Compound	Space group	Method	Result
CaOs2O6	P-31m, trigonal	r²SCAN	V/N 13 Å3/atom
Ca2Pd4AuSn3	P-4m2, tetragonal	r²SCAN	CIELAB lightness 82; CIELAB a* 5; CIELAB b* 13; CIELAB chroma C* 14
Cd2GeI6	R-3m, rhombohedral	r2SCAN+rVV10 shifted to the HSE06 gap	RI (long-wavelength limit) 2.43; optical dielectric constant 5.92; n(589 nm) 2.62; Δn(λ → ∞) 0.073; optical anisotropy Δn (589 nm) 0.110; Abbe number V_d 9.2
ordered Mg0.8Zn0.2Se	R3m, rhombohedral	r²SCAN	wavenumber of the lowest-lying optical phonon at the Brillouin zone centre (negative if imaginary) 34.21 cm^-1; mean phonon thermal conductivity κ_ph at a temperature of 300 K 13.86 W/(m K); κ_ph(300 K) perpendicular to the c axis 15.55 W/(m K); isotropic average of the lattice thermal conductivity tensor at 300 K in the absence of isotopic disorder 14.87 W/(m K)